{"formula": "Ti₅Pt₆Zn", "sg": "Immm, #71", "xc": "r²SCAN", "conventional cell volume (24 atoms) [Å³]": 364.3}
{"formula": "SrPtSn", "sg": "P213", "xc": "r²SCAN", "conventional cell volume [Å³]": 341.8, "number of atoms in the cell": 12}
{"formula": "W2V2CN3", "sg": "Cmmm", "xc": "PET-OMat-S (machine-learned potential)", "conventional cell volume (Z = 2) [Å³]": 155.9, "volume per atom [Å³]": 9.745}
{"formula": "CaPtGeSi2", "sg": "Fmm2", "xc": "TPSS", "conventional cell volume [Å³]": 370.2, "number of atoms in the cell": 20}